{"formula": "α-Al2O3", "sg": "R-3c", "case": "C on Al's site next to La on Al's site", "xc": "DFT-HSE06", "remark": "C_Al–La_Al(-4) has rearranged away from the named sites; the host may rearrange around C_Al–La_Al(-4); C_Al–La_Al(-4) may not be converged", "total magnetization for charge state q = -4 [μB]": 1}
{"formula": "Li2SrO2 (lithium strontium oxide)", "sg": "P-3m1", "xc": "rigid-ion Morse (force field)", "shear modulus (VRH average) [GPa]": 44.77, "VRH-averaged elastic modulus E [GPa]": 114.7, "elastic modulus C11 [GPa]": 131.5, "elastic modulus C12 [GPa]": 50.15, "elastic modulus C13 [GPa]": 63.48, "elastic modulus C33 [GPa]": 180.8}
{"formula": "CsRbPuCl4", "sg": "I4mm", "xc": "r2SCAN+rVV10", "theoretical bandgap [eV]": 0.00}
{"formula": "intermetallic Mg3In4Ga", "sg": "I4/mmm", "xc": "DFT-r2SCAN", "spectral reflectance R(λ) at 450 nm [%]": 87, "spectral reflectance R(λ) at 550 nm [%]": 88, "spectral reflectance R(λ) at 633 nm [%]": 87, "spectral reflectance R(λ) at 650 nm [%]": 87}
{"formula": "Zn2In2S5 (zinc indium sulfide)", "sg": "R3m", "xc": "DFT-HSE06", "theoretical Eg (direct) [eV]": 0.86, "expt.": "band gap 2.62 eV (IIIa, 300 K, direct, E perpendicular to c, reflection)"}
{"formula": "TaMnB3 (tantalum manganese boride)", "sg": "Cmcm", "xc": "DFT-r2SCAN", "mean net atomic charge of Ta from Bader analysis [e]": 1.57, "mean net atomic charge of Mn from Bader analysis [e]": 0.71, "mean net atomic charge of B from Bader analysis [e]": -0.76}
{"formula": "Fm-3m Ag(111) on R-3c AlF3(10-11), fit 3", "xc": "r2SCAN+rVV10", "closest atomic contact across the interface [Å]": 2.56, "interfacial dipole [eV]": -0.383}
{"formula": "TlAgMnCl6 (thallium silver manganese chloride)", "sg": "P312", "xc": "r2SCAN+U+rVV10 shifted to the HSE06 gap", "long-wavelength limit of the optical refractive index n∞": 2.34, "ε∞": 5.47, "optical constant n at 589 nm": 2.78, "long-wavelength Δn": 0.034, "double refraction for 589 nm light": 0.393, "direct optical absorption onset E_onset at 1 μm⁻¹ [eV]": 1.48}
{"formula": "intermetallic YNi4Ag", "sg": "F-43m", "xc": "DFT-r2SCAN", "Y 4d partial density of states at the Fermi level per eV per Y atom": 0.49, "Ni 3d partial density of states at the Fermi level per eV per Ni atom": 0.86, "Ag 4d partial density of states at the Fermi level per eV per Ag atom": 0.031}
{"formula": "Cs2In3Br8 (cesium indium bromide)", "sg": "C2/m", "xc": "r2SCAN+rVV10", "In–Br nearest-neighbor distance [Å]": 2.64, "Cs–Br nearest-neighbor distance [Å]": 3.48}
{"formula": "amorphous Si4O5N2", "xc": "r2SCAN+rVV10", "remark": "a learned potential made the glass; the cells have voids", "phonon heat capacity Cv(500 K) in the harmonic approximation [J/g·K]": 0.965, "phonon heat capacity Cv(600 K) in the harmonic approximation [J/g·K]": 1.03}
{"formula": "Na3YU2Te6 (sodium yttrium uranium telluride)", "sg": "C2/m", "xc": "r2SCAN+rVV10", "average volume per atom [Å3/atom]": 32.4}
{"formula": "SrCa2F6 (strontium calcium fluoride)", "sg": "P-31m", "case": "+1.6% biaxial strain in the (0001) plane, other dimensions held", "xc": "HISS", "lowest optical phonon frequency at Γ (imaginary shown as negative) [1/cm]": 93.12}
{"formula": "Ta3B4 on O-terminated diamond(001)", "xc": "DFT-r2SCAN", "γ_int [J/m^2]": -2.99}
{"formula": "Au2 Ba1 Se4 Si1", "sg": "I222", "xc": "HSE06 with spin-orbit coupling", "theoretical bandgap [eV]": 1.31}
{"formula": "NiCu4P2 (nickel copper phosphide)", "sg": "P4/mmm", "xc": "r2SCAN+rVV10", "formation energy [eV/atom]": 0.03}